With r²SCAN, we obtain for monoclinic Al<sub>2</sub>GaAs<sub>3</sub> [No. 9] an energy above the convex hull of 3 meV per atom, a cohesive energy per atom of 3.67 eV/atom and a theoretical density of 4.22 g/cm3.
With r2SCAN+rVV10, we obtain for orthorhombic Hg<sub>2</sub>SbBr [No. 51] an energy above the convex hull of 35 meV per atom, a cohesive energy per atom of 1.66 eV/atom, a theoretical density of 7.79 g/cm3 and a formation energy per atom including spin-orbit coupling of -0.230 eV/atom.
Calculations on rhombohedral Pd<sub>2</sub>KO<sub>3</sub> [No. 166] with r²SCAN yield an energy above the convex hull of 0.0 meV per atom, a cohesive energy per atom of 3.85 eV/atom and a theoretical density of 5.00 g/cm3.
With r²SCAN, we obtain for trigonal CeLi<sub>2</sub>P<sub>2</sub> [No. 164] an energy above the convex hull of 10 meV per atom, a cohesive energy per atom of 3.93 eV/atom and a theoretical density of 3.61 g/cm3. In experiments on it, the density is 3.45 g/cm³ (hexagonal, X-ray density, X-ray diffraction).
With r²SCAN, we obtain for YZrIrO6 [P-31c] an energy above the convex hull of 103 meV per atom, a cohesive energy per atom of 6.34 eV/atom, a theoretical density of 6.62 g/cm3 and a formation energy per atom including spin-orbit coupling of -2.578 eV/atom.
With r2SCAN+rVV10, we obtain for tetragonal AuFrCl<sub>3</sub> [No. 139] an energy above the convex hull of 0.0 meV per atom, a theoretical density of 5.88 g/cm3 and a formation energy per atom including spin-orbit coupling of -1.300 eV/atom.
With r²SCAN, we obtain for Na4RhPu3S8 [R-3m] an energy above the convex hull of 72 meV per atom, a cohesive energy per atom of 4.31 eV/atom, a theoretical density of 5.55 g/cm3 and a formation energy per atom including spin-orbit coupling of -1.607 eV/atom.
Calculations on monoclinic TiY<sub>2</sub>Rb<sub>3</sub>Te<sub>6</sub> [No. 12] with r2SCAN+rVV10 yield an energy above the convex hull of 31 meV per atom, a cohesive energy per atom of 4.02 eV/atom and a theoretical density of 4.91 g/cm3.